TaTlK2S4 (Ama2, no. 40) | r²SCAN+rVV10 | net spin moment: 0.0 μB/atom
PbO-type iron monotelluride, isolated sheet, 4 layers thick | DFT-r2SCAN | net spin moment: 1.2 μB/atom
GaZn2Sr2Li (P-6m2, no. 187) | DFT-r2SCAN | net spin moment: 0.0 μB/atom
BiZnSrH (P63mc, no. 186) | DFT-r2SCAN | net spin moment: 0.0 μB/atom
Al2Na3As3 (Pmmn, no. 59) | DFT-r2SCAN | net spin moment: 0.0 μB/atom
NbTaRu2K4O12 (P4/mmm, no. 123) | r²SCAN+rVV10 | net spin moment: 0.0 μB/atom
thorium monoarsenide (ThAs) (Fm-3m, no. 225) | DFT-r2SCAN | net spin moment: 0.0 μB/atom
Be2Ir (Pnma, no. 62) | DFT-PBE | net spin moment: 0.0 μB/atom
ScRu2Si2 (I4/mmm) | DFT-r2SCAN | net spin moment: 0.0 μB/atom
AuHg2SbF6 (R3, no. 146) | DFT-r2SCAN | net spin moment: 0.0 μB/atom
Sn2Bi2Se2S3 (P-3m1, no. 164) | r²SCAN+rVV10 | net spin moment: 0.0 μB/atom
SnGaKO4 (Pmmn, no. 59) | DFT-r2SCAN | net spin moment: 0.0 μB/atom
ilmenite-type sodium metaniobate | DFT-HSE06 | net spin moment: 0.0 μB/atom
Ba7Ga2Bi6 (R3) | DFT-r2SCAN | net spin moment: 0.0 μB/atom
potassium tetrasilicate (K2Si4O9) (P212121, no. 19) | DFT-r2SCAN | net spin moment: 0.0 μB/atom
CoFe5Mn4 (P4/nmm, no. 129) | DFT-r2SCAN | net spin moment: 1.5 μB/atom
CsBS2 (R-3c, no. 167) | DFT-r2SCAN | net spin moment: 0.0 μB/atom
strontium manganese trioxide (SrMnO3) (P63mc, no. 186) | r²SCAN+U | net spin moment: 0.0 μB/atom
Cu4ZrLi (F-43m, no. 216) | DFT-r2SCAN | net spin moment: 0.0 μB/atom
SrKSb (P4/nmm, no. 129) | DFT-r2SCAN | net spin moment: 0.0 μB/atom
SnAlAcSrO6 (R3, no. 146) | DFT-HSE06 | net spin moment: 0.0 μB/atom
TaHfB4 (Immm, no. 71) | DFT-PBEsol | net spin moment: 0.0 μB/atom
simple cubic elemental bismuth | r²SCAN+rVV10 | net spin moment: 0.0 μB/atom
OsReHf2 (Fm-3m, no. 225) | DFT-r2SCAN | net spin moment: 0.0 μB/atom
RbAl2F7 (P4/mmm) | DFT-HSE06 | net spin moment: 0.0 μB/atom
Re12Zr2P7 (P-6, no. 174) | DFT-PBEsol | net spin moment: 0.0 μB/atom
ZnBaPF (P4/nmm, no. 129) | DFT-r2SCAN | net spin moment: 0.0 μB/atom
Ga3Mo2B2 (Cmmm, no. 65) | DFT-r2SCAN | net spin moment: 0.0 μB/atom
LuPaO4 (I41/amd) | DFT-r2SCAN | net spin moment: 0.0 μB/atom
beta-zirconium chloronitride | r²SCAN+rVV10 | net spin moment: 0.0 μB/atom
K2NiCl6 (Fm-3m) | DFT-PBE | net spin moment: 0.0 μB/atom
Cu2La2I (P63/mmc, no. 194) | DFT-PBE | net spin moment: 0.0 μB/atom